r2SCAN+U predicts that triclinic BaCa2V18O48 (P-1) has an incompressibility of 40 GPa.
G0W0@r2SCAN, plus r2SCAN's shift by spin-orbit coupling predicts that NbI5 (P-1) (on the r2SCAN+rVV10 structure) has a calculated band gap of 1.25 eV. When NbI5 (phase not stated) is measured, the band gap is 1.0 eV.
DFT (r2SCAN) predicts that orthorhombic Ag2S (Cmcm) has a Pugh's ratio B/G of 3.84, a vl of 2.68 km s⁻¹, a speed of sound (transverse waves) of 1.18 km s⁻¹, a mean sound speed of 1.33 km s⁻¹, a ΘD of 145 K and a lower limit of lattice thermal conductivity of 0.38 W/(m K). In experiments on Ag2S (α, monoclinic, P21/c), the Debye temperature is 70 K.
DFT (r2SCAN) predicts that orthorhombic Ca4Cu3In (Pmm2) has an atomic volume of 25.5 Å³/atom.
r2SCAN+rVV10 predicts that monoclinic Tl3YBi2Se6 (C2/m) has an average Bader charge of Tl of 0.56 e, an average Bader charge of Y of 1.95 e, an average Bader charge of Bi of 1.16 e and an average Bader charge of Se of -0.99 e.
DFT (r2SCAN) predicts that tetragonal Mn3P (I-4) (remark: the magnetic order is undecided) has a maximum atomic magnetic moment μ_max of 3.41 Bohr magnetons, a saturation magnetisation μ_0M_s of 0.00 T, a spin polarization ratio at the Fermi energy (absolute value) of 0.00 % and a magnetic energy difference ΔE = E_other − EFM (lowest-energy other order) of -56 meV per magnetic atom.
DFT (r2SCAN) predicts that orthorhombic CaAuSn (Imm2) has an ε″ (interband, 3 eV) of 14 and an ε″ (interband, 5 eV) of 5.5.
DFT (r2SCAN) gives monoclinic ScWN3 (P21/m) an electron mass parallel to the b-axis of 0.30 m0, an electron mass 11° off the c-axis of 0.93 m0 and an electron effective mass at 11° from the normal to the bc plane of 0.94 m0.
DFT (r2SCAN) gives tetragonal Mg5NiAg (P4/mmm) a reflectance (λ = 450 nm) of 75 %, a reflectance (λ = 550 nm) of 72 %, a reflectance (λ = 633 nm) of 72 % and a reflectance (λ = 650 nm) of 72 %.
r2SCAN+rVV10 gives monoclinic Sn2(PO4)F (P21/c) a ρ_calc of 4.38 g/cm3, an energy relative to competing phases of 14 meV/atom and an E_coh of 4.94 eV/atom.
DFT (r2SCAN) predicts that monoclinic BaZnPuO5 (C2/c) has a Pu spin moment magnitude (with SOC) of 1.86 Bohr magnetons.
r2SCAN+rVV10 with HSE06 band edges predicts that InGaO3 (11-20) covered by Pt (110), lattice match 2 (remark: this method failed a lab check: a barrier's change between two metals on one substrate) has an n-type Schottky barrier of 0.416 eV and a p-type Schottky barrier of 2.88 eV.
r2SCAN+U predicts that monoclinic NaCrZr2F11 (C2/m) has an average Bader charge of Na of 0.92 e, an average Bader charge of Cr of 1.67 e, an average Bader charge of Zr of 2.90 e and an average Bader charge of F of -0.76 e.
r2SCAN+rVV10 predicts that monoclinic Li3Pa2PuTe6 (C2/m) has a NN Li–Te separation of 2.98 Å, a NN Pa–Te separation of 3.11 Å and a NN Pu–Te separation of 3.15 Å.
r2SCAN+rVV10 predicts that the (001) surface of In5SbTe4 (I4/mmm) has an electron work function of 4.21 eV.
DFT (r2SCAN) predicts that hexagonal Hf3ZnC2 (P63/mmc) has an unscreened free-electron (Drude) plasma energy of 3.76 eV, a smallest eigenvalue of the unscreened plasma frequency tensor of 2.01 eV, a first (lowest) plasmon energy of 16.89 eV, a plasmonic quality factor −ε1/ε2 at 633 nm of 0.17, a percentage of solar radiation absorbed by an opaque slab of 47 % and a VLT (10 nm film) of 44 %.